First-principles data

Within DFT (r2SCAN), ErCCl in C2/m is found to have a volume of the unit cell (Z = 4) of 237.6 Å³. ZrZnCu4 in F-43m was studied in PET-OMat-S (machine-learned potential), where its volume of the unit cell (24 atoms) equals 333.3 Å³. Ni2TaSi2 in I4/mmm was studied in DFT (r2SCAN), where its volume of the unit cell (10 atoms) equals 126.5 Å³. Within DFT (r2SCAN), ZnAl2ZrN4 in Pc is found to have a volume of the unit cell (16 atoms) of 190.6 Å³. Within GFN1-xTB (tight binding), SiC3 in C2 is found to have a volume of the unit cell of 191.1 Å³ and a number of atoms in the cell of 24. Pb4AuPt3Sr2 in P-4m2 was studied in DFT-PBEsol, where its volume of the unit cell (Z = 1) equals 251.8 Å³. Within PET-MAD-S 1.6 (machine-learned potential), GaVO4 (gallium orthovanadate) in Pmc2_1 is found to have a volume of the unit cell (Z = 2) of 128.9 Å³. Within SevenNet-l3i5 (machine-learned potential), Hf6SiGe5 in C2 is found to have a volume of the unit cell of 440.4 Å³ and a number of atoms in the cell of 24. LiCoCrO4 in Imma was studied in r2SCAN+U, where its volume of the unit cell equals 268.8 Å³ and its number of atoms in the cell equals 28. Within DFT (r2SCAN), ordered Mg0.5Zn0.5Fe2O4 in R3m is found to have a volume of the unit cell (hexagonal axes) of 442.3 Å³ and a number of atoms in the cell of 42. Within SOGGA11, 9R-barium ruthenium trioxide in R-3m is found to have a volume of the unit cell (hexagonal axes, Z = 9) of 647.5 Å³. FeCo2Pt5 in Cmmm was studied in DFT-PBEsol, where its volume of the unit cell (Z = 2) equals 218.2 Å³. PtSSe in C2/m was studied in rev-vdW-DF2, where its volume of the unit cell (12 atoms) equals 259.5 Å³. monoclinic boron trisulfide in P2_1/c was studied in r2SCAN0, where its volume of the unit cell equals 848.8 Å³, its number of formula units Z equals 8 and its volume per atom equals 21.22 Å³. MoW3O12 in Cmmm was studied in DFT-PBE, where its volume of the unit cell equals 448.2 Å³, its number of formula units Z equals 2 and its volume per atom equals 14.01 Å³. Within r2SCAN+rVV10, Sn2Hg3Se4Te in R3m is found to have a volume of the unit cell (hexagonal axes) of 762.1 Å³ and a number of atoms in the cell of 30. Within WC, GaCuAu2 in P4/mmm is found to have a volume of the unit cell of 61.85 Å³ and a number of atoms in the cell of 4. Within r2SCAN+rVV10, Li2PbTiCl8 in P-1 is found to have a volume of the unit cell (Z = 1) of 289.9 Å³. Within DFT (LDA), Cs3KAg4F12 in P422 (remark: doubtful) is found to have a volume of the unit cell of 317.7 Å³ and a number of formula units Z of 1. C26H17F2NO4 in P-1 was studied in rVV10, where its volume of the unit cell (Z = 2) equals 969.1 Å³ and its volume per atom equals 9.691 Å³. ZnGaAg2Sr in Imm2 was studied in BEEF-vdW, where its volume of the unit cell (10 atoms) equals 234.8 Å³. Within DFT-PBEsol, W2S5O in C2/m is found to have a volume of the unit cell of 417.0 Å³ and a number of atoms in the cell of 16. 2H-cadmium diiodide in P-3m1 was studied in PET-OMAD-S+D3(BJ) (machine-learned potential), where its volume of the unit cell (3 atoms) equals 96.72 Å³. VNa2KO4 in I-42m was studied in DFT (r2SCAN), where its volume of the unit cell equals 238.7 Å³ and its number of atoms in the cell equals 16.